First-principles data

LaMo2Ge2C in P4/mmm by r2SCAN => average imaginary part of the interband relative permittivity (800–2500 nm) 25
Co₃WN₅ in P3 by the learned potential PET-OMATPES, at its own relaxed structure and not DFT's => V0 (MLIP-relaxed structure) 17.10 Å³ per atom, formation energy from a machine learning potential at its own optimized geometries -0.013 eV/atom, ΔE_MLIP vs. competing phases (all phases MLIP-relaxed) 132 meV/atom